First-principles data

compound & symmetry & method & crystal density [g/cc] & energy relative to the most stable decomposition products [meV/atom] & cohesive energy (E$_{coh}$) [eV/atom] & total density of states (TDOS) at E$_F$ [per eV per atom] \\
\hline
Ti$_3$Os$_2$Ir$_2$Si & Pn$\bar{3}$m, #224 & r2SCAN meta-GGA & 13.69 & 187 & 6.85 & 0.95 \\